r2SCAN predicts that Zr5CP3 in P63/mcm has a volume of 16.3 Å³/atom.
LDA predicts that Pd7In in Fm-3m has a volume of 14.6 Å³/atom.
r2SCAN predicts that CdSe in R3m (-3% [11̄00] uniaxial strain) has a lowest optical phonon at the zone centre (negative if imaginary) of 23.12 cm⁻¹.
HSE06 gives Fe₂Ga₃N₅ in I4̄m2 a computed least direct gap of 2.54 eV and a computed band gap with spin-orbit coupling of 2.24 eV.
r2SCAN predicts that Ba₂NiPaS₅ in Cmc2₁ has a mean field temperature of 150 K, a Curie Weiss temperature of -130 K, a magnon bandwidth of 99 meV and a fastest magnon speed of 59 km/s.
r2SCAN+rVV10 gives melt-quenched amorphous Al-La-Si-O (cation ratio Al:La:Si = 84:8:8) (remark: a learned potential made the glass) a density of 3.466 g/cm³, a Young's modulus of 140.985 GPa, a mean coordination of the cations of 4.749, a mean bond length of 1.895 Å and a formation energy of -3.249 eV/atom.
r2SCAN+rVV10 gives P-6m2 NbN(10-10) on P42/mnm GeO2(100) a shortest distance across of 2.05 Å and an interface dipole of -1.16 eV.
r2SCAN gives Sr₂MgAu₂ in Immm a daylight through a 10 nm film of 47 %, a width of hyperbolic range of 0.00 eV and a mean interband ε2 from 800 to 2500 nm of 34.
HSE06 + SOC predicts that the interface of CdSe with Mg0.6875Zn0.3125Te, coherently strained to (110)-oriented Mg0.6875Zn0.3125Te has an electron barrier from the first layer into the second of 1.61 eV, a hole barrier from the first layer into the second of -0.166 eV, a computed first layer's gap of 1.10 eV and a computed second layer's gap of 2.55 eV.
r2SCAN with HSE06 band edges predicts that β-Ga₂O₃ (010) with a CrP₂ overlayer (remark: this method failed its lab check) has an electron barrier of 0.51 eV and a hole barrier of 3.67 eV.
r2SCAN+rVV10 predicts that bcc Li (110) on a monoclinic Pd₅B₂ (100) substrate, lattice match 2 has a work of separation of 2.77 J/m², a shortest distance across of 2.40 Å and a contact potential of -1.20 eV.
HSE06 predicts that B substituting for O in SrLa₂AlO in P2/m (1 in every 6 substituted) has a density of states within about 0.4 eV of the Fermi level of 0.370 states/eV per atom.